Computed values

crystal, space group, system, method, result
monoclinic Hf2TaS5Se, Cm, "two-dimensional crystal, layer count 2", PBE, calculated band gap 0.00 eV
monoclinic Co4Fe5Ge3O16, Pm, -, r2SCAN+U, formation energy -1.63 eV/atom